We ran DFT (r2SCAN) on the (001) face of ScGaO3 [C2/c, no. 15] (t_film = 7.9 Å) and found that its valence band maximum below the vacuum level is 6.52 eV.

When RbCrV3O8 [Cm, no. 8] (temperature: 300) is calculated with r2SCAN+U, the r2SCAN+U BTE 4ph share of heat-carrying phonon scattering at room temperature is 7.3 % and the Λ50 (r2SCAN+U phonon BTE, 300 K) is 26.0 nm.

We ran r2SCAN+U on MnCrSb2O8 [Cmmm, no. 65] and found that its elastic stiffness constant C11 is 502 GPa, its elastic stiffness constant C12 is 18.1 GPa, its elastic stiffness constant C13 is 145 GPa, its elastic stiffness constant C22 is 313 GPa, its elastic stiffness constant C23 is 123 GPa and its elastic stiffness constant C33 is 480 GPa.

We ran DFT (r2SCAN) on Hf3Ni3Bi4 [I-43d, no. 220] and found that its bulk modulus K is 118 GPa.

When zirconium oxysulfide [P2_13, no. 198] is calculated with DFT (r2SCAN) (remark: signs depend on the cell's orientation), the SHG tensor component d14 is 23.3 pm/V.

We ran DFT (r2SCAN) on Hf2Pt2AlBi [I-42d, no. 122] and found that its largest squared electromechanical coupling factor for thickness-shear vibration is 0.0 %, its maximum e31,f is 0.08 C/m² and its maximum energy harvesting figure of merit is 0.03 GPa.

We ran r2SCAN+U on Nd2CoMnO6 [P21/c] and found that its Co site magnetic moment without 4f moments is 2.53 μB and its Mn site magnetic moment without 4f moments is 2.76 μB.

When LaFeNb2O7Cl [P4/mmm, no. 123] is calculated with PBEsol+DMFT, the maximum long-time d-shell magnetic moment in the paramagnetic phase is 3.836 μB and the largest instantaneous d-shell magnetic moment is 3.863 μB.